Computed values

K$_3$SnAs$_3$ (#8) by r2SCAN+rVV10 → mean Bader charge on potassium atoms 0.75 e, mean Bader charge on tin atoms 0.19 e, mean Bader charge on arsenic atoms -0.81 e
RbSrTiCl$_6$ (#9) by r2SCAN+U+rVV10 → V/N 26.3 Å³/atom
IrSbP (#14), $\mathrm{Se_{P}}$ defect by DD-RSH-CAM (remark: further charges may be stable) → (1+/1-) defect level above the top of the valence band 0.74 eV, (1+/1-) defect level below the bottom of the conduction band 0.48 eV
Ba$_2$MnO$_3$ (#15), absolute temperature 300 K by r2SCAN+U → a-axis lattice thermal conductivity of a single 100 nm grain 1.3 W/m-K, lattice thermal conductivity along the b axis within a single 100 nm grain 1.5 W/m-K, lattice thermal conductivity κ$_L$ of an individual 100 nm crystallite along the c axis 1.7 W/m-K
MgTi$_2$Rh$_3$ (#123) by r2SCAN → Ti 3d partial density of states at the Fermi level per eV per Ti atom 0.90, Rh 4d partial density of states at the Fermi level per eV per Rh atom 0.45
BiNiUO$_6$ (#147) by HSE06 → calculated bandgap energy 1.38 eV
Pd$_4$B (#15) by r2SCAN → spectral extent of optical hyperbolicity 0.00 eV, average interband ε₂ between 800 and 2500 nm 32
Ag$_2$Zn$_2$TeO$_6$ (#12), p-type carriers by r2SCAN with spin–orbit coupling (remark: The undoped crystal's own electrons and holes change the coefficient by 10 μV/K or more up to 10¹⁸ per cm³ at 900 K, and the second set's often at heavier doping and lower temperature too. Those values hang on the gap, and on giving electrons and holes the same relaxation time. r2SCAN usually makes a gap too narrow. HSE06 gives these bands a gap of 2.12 eV) → Seebeck coefficient (1e+18 cm⁻³ doping, 300 K) 628 μV/K, Seebeck coefficient (1e+19 cm⁻³ doping, 300 K) 430 μV/K, Seebeck coefficient (1e+20 cm⁻³ doping, 300 K) 236 μV/K, Seebeck coefficient (1e+21 cm⁻³ doping, 300 K) 72 μV/K